Calculated properties

According to r2SCAN, PN₂H in P2₁2₁2₁ (remark: without LO-TO splitting) has a highest zone-center phonon frequency of 3419 cm⁻¹. According to HSE06, a substitutional Co impurity at the Ca site in olivine-type Ca₂SiSe₄ (site 4a: 0 0 0) has a transition level above valence band (+1/0) of 0.27 eV, a transition level below conduction band (+1/0) of 3.19 eV, a transition level above valence band (0/-1) of 2.71 eV and a transition level below conduction band (0/-1) of 0.74 eV. At the r2SCAN level, TaPd4Au4 in I4/mmm shows a bulk modulus of 177 GPa. According to r2SCAN+rVV10, the (011̄8) face of lead tin sulfide PbSnS₂ in R3̄m (remark: perhaps lowered by a distortion) has a surface energy of 0.32 J/m². According to r2SCAN, the scandium zinc nitride Sc₃ZnN in Cmmm has an elastic constant (C44) of 84.7 GPa, an elastic constant (C55) of 82.3 GPa and an elastic constant (C66) of 43.2 GPa. According to r2SCAN, the Pd-Zn-Al compound Pd₃Zn₂Al in P3̄m1 has an absorption of a small sphere in water (400 to 700 nm) of 37 μm²/μm³ and an absorption of a small sphere in water (700 to 1350 nm) of 1.7 μm²/μm³. At the r2SCAN level, Sc4AuGeC in Cmcm shows a mean Bader charge (Sc) of 1.61 e, a mean Bader charge (Au) of -2.16 e, a mean Bader charge (Ge) of -2.06 e and a mean Bader charge (C) of -2.21 e. At the r2SCAN level, the scandium arsenide Sc₅As₂ in C2/c shows a plasma frequency of 1.50 eV, a rms Fermi velocity of 1.48 ×10⁵ m/s, a resistivity times mean free path of 35.3 ×10⁻¹⁶ Ω m², a lowest plasma frequency of 1.32 eV, a highest plasma frequency of 1.75 eV and a resistivity times mean free path along best axis of 26.7 ×10⁻¹⁶ Ω m². According to r2SCAN shifted to the HSE06 gap, the copper phosphide Cu₂P₇ in C2/m has a calculated onset above band gap of 0.54 eV, an onset of direct absorption at 10 per μm of 2.23 eV, a direct absorption at 589 nm of 5.1 per μm and an efficiency of an ideal solar cell 0.5 μm thick by direct absorption of 18.1 %. According to HSE06 + spin-orbit coupling, Sn₃SeS₂ in P3̄m1 has a undoped Seebeck coefficient (a, 600 K) of -31 μV/K, a undoped Seebeck coefficient (a, 900 K) of -16 μV/K and a undoped Seebeck coefficient (c, 900 K) of -19 μV/K. According to r2SCAN+rVV10, C₁₁H₁₃NO in P2₁ has a bulk over shear modulus of 2.02, a longitudinal sound speed of 3.76 km/s, a transverse sound speed of 2.05 km/s, a mean sound speed of 2.29 km/s, a Debye temperature of 334 K and a minimum lattice thermal conductivity of 1.0 W/(m K). According to r2SCAN, Mg5AgIn6 in Immm has a volume of 22.2 Å³ per atom. At the r2SCAN level, Al6As5Sb in Pmm2 shows a lowest optical phonon at the zone centre (negative if imaginary) of 61.82 cm⁻¹, a mean lattice thermal conductivity at 300 K of 48.96 W/(m K) and a mean lattice thermal conductivity at 300 K with a single isotope of each element of 49.51 W/(m K). At the r2SCAN level, the calcium copper arsenide CaCu₄As₂ in R3̄m ([0001], [11̄00] shear strain component = +6.75%) shows a lowest optical phonon at the zone centre (negative if imaginary) of 60.31 cm⁻¹. According to r2SCAN, ZrTiPd2Cu2Al2 in P-4m2 (remark: metallic, and in good metals electrons carry most of the heat) has an electronic thermal conductivity by Wiedemann Franz at 300 K of 16 W/(m K), a bulk over shear modulus of 3.43, a longitudinal sound speed of 5.42 km/s, a transverse sound speed of 2.48 km/s, a mean sound speed of 2.80 km/s, a Debye temperature of 337 K and a minimum lattice thermal conductivity of 0.95 W/(m K). At the r2SCAN level, the lithium copper antimonide Li₂CuSb in F4̄3m shows a mean phonon frequency (Li) of 302 cm-1, a mean phonon frequency (Cu) of 106 cm-1 and a mean phonon frequency (Sb) of 115 cm-1. At the r2SCAN's bands fitted to HSE06's (with spin-orbit coupling) level, Cs2NiTe2 in Pnnm shows a band gap of the bands used, in HSE06 with spin-orbit coupling, negative for an overlap of 1.68 eV. According to r2SCAN, the Ho-Ir-Cu compound Ho₂IrCu in P2₁/m has a phonon-limited resistivity at 300 K along the best direction in r2SCAN of 29.18 μΩ cm. At the r2SCAN level, Au3Zn5 in Cmmm shows a plasma frequency of 8.47 eV, a rms Fermi velocity of 13.4 ×10⁵ m/s, a resistivity times mean free path of 9.48 ×10⁻¹⁶ Ω m², a lowest plasma frequency of 8.08 eV, a highest plasma frequency of 8.75 eV and a resistivity times mean free path along best axis of 8.94 ×10⁻¹⁶ Ω m². According to r2SCAN+rVV10, La₈NTe₃S₃ in R3̄m has a states at the Fermi level of 0.33 per eV per atom. According to r2SCAN+rVV10, RbC₄O₃SF₉ in P2₁/c has an exfoliation energy of 10.9 meV/Å², an exfoliation energy of 9 meV/atom, a layer ionisation energy of 7.46 eV and a layer electron affinity of 1.14 eV. According to r2SCAN + spin-orbit coupling, electrons in Ca4SbAsO in I4mm has a Seebeck coefficient at 900 K (doping 1e+18 per cm³) of -518 μV/K, a Seebeck coefficient at 900 K (doping 1e+19 per cm³) of -323 μV/K, a Seebeck coefficient at 900 K (doping 1e+20 per cm³) of -153 μV/K and a Seebeck coefficient at 900 K (doping 1e+21 per cm³) of -77 μV/K. According to r2SCAN shifted to the HSE06 gap, the potassium magnesium zinc fluoride K₃Mg₂ZnF₉ in P3̄m1 has a refractive index at long wavelengths of 1.43, an electronic permittivity of 2.03, a refractive index at 589 nm of 1.43, a birefringence at long wavelengths of 0.000, a birefringence at 589 nm of 0.000 and a Abbe number of 120. According to PBEsol, Ta3TiMo2 in P4/mmm has a lowest optical phonon at the zone centre (negative if imaginary) of 54.02 cm⁻¹, a resistivity from phonons at 300 K (in the basal plane) of 19.05 μΩ cm, a resistivity from phonons at 300 K (along c) of 44.01 μΩ cm, an electron-phonon coupling constant λ of 0.826 and an electrons' mean free path at 300 K of 3.693 nm. According to rev-vdW-DF2, Hf2Sn2S2Se5Te in P3m1 (4 + 4 superlattice) has a calculated band gap of 0.00 eV. According to r2SCAN shifted to the HSE06 gap, SnCO3 in Pnma has a refractive index at long wavelengths of 1.97, an electronic permittivity of 3.86, a refractive index at 589 nm of 2.03, a birefringence at long wavelengths of 0.179, a birefringence at 589 nm of 0.177 and a Abbe number of 20. According to r2SCAN, Ca2HfNbN4 in P2/m (remark: metallic, and in good metals electrons carry most of the heat) has a bulk over shear modulus of 1.31, a longitudinal sound speed of 7.58 km/s, a transverse sound speed of 4.66 km/s, a mean sound speed of 5.14 km/s, a Debye temperature of 660 K and a minimum lattice thermal conductivity of 1.7 W/(m K). At the r2SCAN level, Ta6CrRu3 in P21/m shows a net magnetic moment of 0.00 μB per atom. According to PBEsol, the calcium magnesium molybdenum oxide Ca₃MgMo₄O₁₆ in C2 ([001], [010] shear strain component = +4.5%) (remark: doubtful) has a hole mass (harmonic mean over directions) of 3.534 m_e. At the r2SCAN level, the thorium ruthenium phosphide ThRu₄P₁₂ in Im3̄ shows a distance to the next valence band of 0.85 eV. At the r2SCAN level, the vanadium iron boride VFeB in Cmcm shows a site moments (V) of -0.40 μB and a site moments (Fe) of 2.56 μB. According to r2SCAN with HSE06's shift, a-Ge₃₇Se₅₅Te₈ (remark: a learned potential made the glass) has a refractive index at 1550 nm of 2.927.